Simulation summary

Crystal  Symmetry  Method  Result
potassium cerium plutonium selenide K3CePu3Se8  R-3m  r2SCAN+rVV10  Ce 5d projected DOS at the Fermi level (states/eV per Ce atom) 0.006; Ce 4f projected DOS at the Fermi level (states/eV per Ce atom) 5.29; Pu 6d projected DOS at the Fermi level (states/eV per Pu atom) 0.033; Pu 5f projected DOS at the Fermi level (states/eV per Pu atom) 2.58; Se 4p projected DOS at the Fermi level (states/eV per Se atom) 0.038
intermetallic FeNiPd4  C2/m  r²SCAN  Fe 3d projected DOS at the Fermi level (states/eV per Fe atom) 0.73; Ni 3d projected DOS at the Fermi level (states/eV per Ni atom) 1.07; Pd 4d projected DOS at the Fermi level (states/eV per Pd atom) 0.54
La3RhIn2Al3  P-62m  r²SCAN  La 5d projected DOS at the Fermi level (states/eV per La atom) 0.67; La 4f projected DOS at the Fermi level (states/eV per La atom) 0.059; Rh 4d projected DOS at the Fermi level (states/eV per Rh atom) 0.39; In 5s projected DOS at the Fermi level (states/eV per In atom) 0.012; In 5p projected DOS at the Fermi level (states/eV per In atom) 0.41; Al 3p projected DOS at the Fermi level (states/eV per Al atom) 0.48
barium gold oxide Ba3Au3O  C2/m  r²SCAN  Ba 5d projected DOS at the Fermi level (states/eV per Ba atom) 0.73; Au 5d projected DOS at the Fermi level (states/eV per Au atom) 0.038; O 2p projected DOS at the Fermi level (states/eV per O atom) 0.082